First-principles data

Calculations on copper(I) arsenide (Cu3As) (P6322) with hybrid DFT (HSE06) yield a volume of the conventional unit cell (8 atoms) of 123.7 Å³.

Calculations on half-Heusler VRuSb with DFT (r2SCAN) yield a unit-cell volume (Z = 4) of 216.8 Å³.

With DFT (r2SCAN), we obtain for Zr2Ni6Ge (P-3m1) a conventional cell volume (Z = 1) of 119.4 Å³.

With PET-MAD-S 1.6 (machine-learned potential), we obtain for Zr4CN (Cmmm) a unit cell volume (Z = 2) of 198.8 Å³.

With PET-OMat-S (machine-learned potential), we obtain for Sc4TiAs5 (I4/m) a unit cell volume (20 atoms) of 398.6 Å³.

Calculations on SrAl2TiO6 (R32) with DFT (PBEsol) yield a cell volume V (hexagonal axes, Z = 3) of 301.4 Å³.

Calculations on LaCuTeSe (P21/c) with DFT (PBE) yield a cell volume of 405.4 Å³, a number of atoms in the cell of 16 and a volume per atom of 25.34 Å³.

Calculations on V5F12 (P2) with r²SCAN+U yield a cell volume (17 atoms) of 206.7 Å³.

Calculations on Al2Ga2P2NSb (Pmm2) with vdW-DF3-opt1 yield a cell volume of 152.8 Å³ and a number of formula units Z of 1.

With DFT (r2SCAN), we obtain for In2LaPt (Cmcm) a unit cell volume (16 atoms) of 380.1 Å³ and a volume per atom of 23.76 Å³.

Calculations on SiGe (P3m1) with DFT (LDA) yield a cell volume V of 123.7 Å³ and a number of formula units Z of 3.

With r²SCAN+D3(BJ)-ATM, we obtain for Ba2Lu2O5 (Ima2) a volume of the unit cell (36 atoms) of 635.8 Å³.

With DFT (r2SCAN), we obtain for CrRh2Se4 (C2/m) a unit cell volume (14 atoms) of 269.9 Å³ and a volume per atom of 19.28 Å³.

With PBEsol+D3, we obtain for 3C-carborundum a cell volume of 83.33 Å³, a number of formula units Z of 4 and a volume per atom of 10.42 Å³.

With r²SCAN+rVV10, we obtain for K2Sr(SeO4)2 (R-3m) a unit cell volume (hexagonal axes, 39 atoms) of 575.2 Å³ and a volume per atom of 14.75 Å³.

Calculations on Pb2MnO4 (P42/mbc) with r²SCAN+U yield a volume of the unit cell of 433.7 Å³ and a number of atoms in the cell of 28.